Calculated properties

Task: estimate the EAM (force field) result for PtPd₂ (space group I4/mmm, no. 139).
Answer: cell volume (6 atoms) 88.10 Å³

Task: estimate the DFT-LDA result for HgZnS2 (space group P3m1).
Answer: cell volume 86.13 Å³ and number of atoms in the cell 4

Task: estimate the MACE-MPA-0 (machine-learned potential) result for BaSrTi2O6 (space group P4/mmm).
Answer: cell volume (10 atoms) 126.8 Å³

Q: What does r2SCAN+rVV10 give for BiInTe2 (space group R-3m)?
A: The unit cell volume (hexagonal axes) is 393.6 Å³ and the number of formula units Z is 3.

Q: What does hybrid DFT (HSE06) give for Pb₅Mg₂Se₂Te₅ (space group R3m, no. 160)?
A: The volume of the unit cell (hexagonal axes, Z = 3) is 1281 Å³.

Q: What does revPBE give for rocksalt sodium iodide?
A: The unit cell volume (8 atoms) is 298.4 Å³ and the volume per atom is 37.30 Å³.

Q: What does DFT (r2SCAN) give for CuAl₂AsSe₂ (space group I-4m2, no. 119)?
A: The conventional cell volume is 264.4 Å³, the number of atoms in the cell is 12 and the volume per atom is 22.03 Å³.

Task: estimate the DFT (PBEsol) result for CdZnSSe (space group P3m1).
Answer: volume of the unit cell 93.95 Å³, number of atoms in the cell 4 and volume per atom 23.49 Å³

Q: What does DFT (PBEsol) give for In₇P₆Sb (space group R3m, no. 160)?
A: The volume of the conventional unit cell (hexagonal axes) is 1118 Å³, the number of atoms in the cell is 42 and the volume per atom is 26.62 Å³.

Task: estimate the PET-OMat-S (machine-learned potential) result for Cu₈Ti₃ (space group C2/m, no. 12).
Answer: cell volume (Z = 2) 287.9 Å³ and volume per atom 13.09 Å³

Q: What does HSE06+D3(BJ) give for GeS (germanium(II) sulfide) (space group P2₁/m, no. 11)?
A: The cell volume is 92.35 Å³ and the number of atoms in the cell is 4.

Q: What does DFT (PBEsol) give for Mg₂Si₂P₃Bi (space group C2, no. 5)?
A: The unit-cell volume is 368.0 Å³ and the number of formula units Z is 2.

Q: What does DFT (r2SCAN) give for BaPb₁₄Ti₁₆SnO₄₈ (space group Pmm2, no. 25)?
A: The volume of the unit cell is 1065 Å³, the number of formula units Z is 1 and the volume per atom is 13.31 Å³.

Task: estimate the PET-OMAD-S (machine-learned potential) result for half-Heusler ZrCoBi.
Answer: cell volume V (12 atoms) 231.2 Å³

Q: What does LAK give for Ta₄NbN₅ (space group Amm2, no. 38)?
A: The volume of the unit cell (20 atoms) is 222.7 Å³ and the volume per atom is 11.13 Å³.

Task: estimate the r2SCAN+rVV10 result for K₄La₃PuTe₈ (space group R-3m, no. 166).
Answer: volume of the unit cell (hexagonal axes, Z = 3) 1821 Å³

Q: What does PET-MAD-S 1.6 (machine-learned potential) give for L12 TaCo₃?
A: The volume of the unit cell is 46.72 Å³ and the number of formula units Z is 1.

Task: estimate the DFT (r2SCAN) result for LiIn₂SbS₂ (space group I-4m2, no. 119).
Answer: volume of the unit cell (Z = 2) 318.2 Å³

Q: What does DFT (PBEsol) give for B5N4As (space group I-4m2)?
A: The unit cell volume (20 atoms) is 143.1 Å³.

Q: What does r2SCAN+rVV10 give for NaLiGa₂Te₄ (space group I-4, no. 82)?
A: The volume of the conventional unit cell is 506.6 Å³ and the number of formula units Z is 2.

Q: What does DFT (r2SCAN) give for schreibersite (Fe₂NiP)?
A: The volume of the unit cell (32 atoms) is 355.8 Å³ and the volume per atom is 11.12 Å³.

Q: What does r2SCAN+D3 give for hexagonal perovskite Ba₃MgSb₂O₉?
A: The volume of the unit cell is 424.5 Å³, the number of atoms in the cell is 30 and the volume per atom is 14.15 Å³.

Q: What does optPBE-vdW give for MnAlSi (space group I4mm)?
A: The unit cell volume (6 atoms) is 73.95 Å³ and the volume per atom is 12.32 Å³.

Task: estimate the HSEsol result for NaAcMg₄Zn₁₂N₁₂ (space group P3, no. 143).
Answer: cell volume 347.7 Å³ and number of formula units Z 1

Task: estimate the PET-OMAD-S (machine-learned potential) result for InAl₃As₂P₂ (space group C2, no. 5).
Answer: unit cell volume 364.0 Å³ and number of formula units Z 2

Task: estimate the DFT (r2SCAN) result for TiNbZn₄ (space group F-43m, no. 216).
Answer: conventional cell volume 353.8 Å³ and number of atoms in the cell 24

Q: What does DFT (r2SCAN) give for Mg₃Sc₂Si₃O₁₂ (space group Ia-3d, no. 230)?
A: The volume of the conventional unit cell is 1664 Å³, the number of formula units Z is 8 and the volume per atom is 10.40 Å³.

Task: estimate the DFT (r2SCAN) result for SrPdO₃ (space group P6₃/mmc, no. 194).
Answer: volume of the unit cell 135.3 Å³ and number of formula units Z 2

Q: What does DFT (PBEsol) give for Ti2MoGe2 (space group P4/mbm)?
A: The conventional cell volume (10 atoms) is 152.4 Å³.

Task: estimate the r2SCANh result for CoB2O4 (space group C2/c).
Answer: cell volume V (28 atoms) 218.4 Å³

Q: What does PET-MAD-S 1.6 (machine-learned potential) give for Hf₂Nb₃SiCN₃ (space group Imm2, no. 44)?
A: The volume of the unit cell is 251.9 Å³, the number of formula units Z is 2 and the volume per atom is 12.59 Å³.

Task: estimate the SevenNet-l3i5 (machine-learned potential) result for InGa5As5Sb (space group P3m1).
Answer: unit cell volume (12 atoms) 309.1 Å³ and volume per atom 25.76 Å³